Calculated properties

| formula | space group | case | theory | remark | result | observed |
|---|---|---|---|---|---|---|
| film of cubic barium zirconate (100) on rhombohedral indium monoselenide (0001) | - | - | r2SCAN+rVV10 with HSE06 band edges | - | hole barrier from BaZrO3 into InSe -0.845 eV; electron barrier from InSe into BaZrO3 2.71 eV | - |
| HgCd4S4Te | Imm2 | +1% (001) biaxial strain | Stillinger-Weber (force field) | without LO-TO splitting | maximum zone-center phonon frequency (no LO-TO splitting) 374 cm^-1 | - |
| pseudowollastonite (monocalcium silicate) | C2/c | O-site Cl, crystallographic site 8f, atomic coordinates (0.15, 0.15, 0.19) | DD-RSH-CAM | - | transition level (+1/-1) above E_v 6.46 eV; transition level (+1/-1) below E_c 2.47 eV | - |
| Cd2CaRb2O4 | C2/m | - | MACE-MPA-0+D3(BJ) (machine-learned potential) | - | frequency of the lowest Γ-point optical mode (negative values denote imaginary frequencies) 65.94 cm^-1 | - |
| InAg2Ca3 | P4/mmm | - | r²SCAN | - | CIE L* 78; CIE a* 8; b* value 4; C* (CIELAB color) 9 | - |
| Rh4Ir3Cu | C2/m | - | r²SCAN | - | interband ε_2 at 0.5 eV 202; interband ε_2 at 0.75 eV 185; interband ε_2 at 1 eV 158; interband ε_2 at 1.25 eV 100; interband ε_2 at 1.5 eV 65; interband ε_2 at 2 eV 37 | - |
| BaCuPaS4 | P21/m | - | r²SCAN | - | DOS-weighted average of E − E_VBM over occupied Pa 5f states -1.85 eV; number of electrons in occupied 3p states per S atom 4.7; DOS-weighted average of E − E_VBM over occupied S 3p states -3.03 eV | - |
| h-boron nitride | P63/mmc | Be–vacancy defect pair (Be(B)–Vac(B)) | PBE0 | Be_B–v_B(-3) may not be converged; Be_B–v_B(-4) may not be converged; Be_B–v_B can rearrange into a lower defect | transition level (-3/-4) above E_v 5.56 eV | - |
| VTiO3 | R3c | 600 K | r2SCAN+U | - | a-axis lattice thermal conductivity of a single 100 nm grain 5.2 W/(m·K); b-axis κ_ph within one 100 nm crystallite 5.2 W/(m·K); lattice thermal conductivity along the c axis within a single 100 nm grain 6.0 W/(m·K) | - |
| Al4IrRh2La | R-3m | - | r²SCAN | - | ρλ product along the least favorable axis 66.7 ×10⁻¹⁶ Ω m² | - |
| strontium zinc oxysulfide | P63mc | - | r²SCAN | - | vibrational free energy at 50 K 42 meV atom⁻¹; vibrational free energy at 100 K 39 meV atom⁻¹; vibrational free energy at 200 K 23 meV atom⁻¹; vibrational free energy at 298 K -2 meV atom⁻¹; vibrational free energy at 600 K -121 meV atom⁻¹; vibrational free energy at 1000 K -336 meV atom⁻¹ | - |
| Gd2Ge2O7 | C2/m | - | r²SCAN | - | modulus of rigidity (G) 45.1 GPa; Young's modulus 121 GPa; negative ratio of transverse to axial strain 0.34; ρ 5.94 g/cm3; B 119 GPa; universal elastic anisotropy index 1.8 | Gd2Ge2O7 (phase not stated): density 6.7 g/cm³ |
| UPt4Au | F-43m | - | PET-OMat-S (machine-learned potential) | - | Hill shear modulus 89.36 GPa; isotropic Young's modulus in the Voigt–Reuss–Hill (VRH) scheme 232.4 GPa; c11 280.6 GPa; c12 151.1 GPa; c44 110.8 GPa; Voigt-Reuss-Hill Poisson ratio ν_VRH 0.301 | - |
| M'-erbium orthotantalate | - | 300 K | r²SCAN | - | wavenumber below which vibrational modes carry 50% of the heat current 66 cm^-1; wavenumber below which vibrational modes carry 90% of the heat current 298 cm^-1 | - |
| PuMnAgO6 | P-31c | - | r2SCAN+U | - | net spin moment 0.4 μ_B/atom | - |
| Al3ZnSc4 | R-3m | - | r²SCAN | - | plasma frequency 3.5 eV; root mean square electron velocity on the Fermi surface 0.45 ×10⁶ m/s; total DOS at the Fermi level (both spins) 0.43 per eV per atom; λ_e-ph 0.18; transport electron-phonon coupling constant 0.20; phonon energy at which the cumulative transport electron-phonon coupling reaches half its total 22 meV | - |
| LaPtSb | F-43m | - | GGA-PBEsol | - | bulk elastic modulus 97 GPa | - |
| FeTi2As | P21/m | - | r²SCAN | - | net spin moment 0.0 μ_B/atom | - |
| CoNa5SeO2 | P4/mmm | - | GW (G0W0@HSE06) | - | theoretical E_gap 2.0 eV | - |
| Zn4Pd | Cmmm | - | r²SCAN | - | absorption cross section per particle volume (C_abs/V) for a small sphere immersed in water, 400 to 700 nm 13 μm²/μm³; absorption cross section per particle volume (C_abs/V) for a small sphere immersed in water, 700 to 1350 nm 3.4 μm²/μm³ | - |
| Ir6Ba7O19 | C2/m | (201) slab, outermost layer BaO, subsurface Ir | r²SCAN | - | isotropic surface stress f (tensile positive) 0.3 N/m | - |
| Ba2Hg(BO3)2 | Aea2 | (100) surface | r²SCAN | - | valence band maximum below the vacuum level 5.2 eV | - |
| KRbAs2O6 | C2/c | - | r²SCAN | - | effective electron mass at 4° to the ab-plane normal 0.51 m₀; electron effective mass along [010] 0.62 m₀; electron effective mass m_e* at 4° from a 0.65 m₀ | - |
| Cu5Ba2Si4 | C2/m | - | r²SCAN | - | interband ε_2 at 0.5 eV 34; interband ε_2 at 0.75 eV 23; interband ε_2 at 1 eV 20; interband ε_2 at 1.25 eV 21; interband ε_2 at 1.5 eV 20; interband ε_2 at 2 eV 17 | - |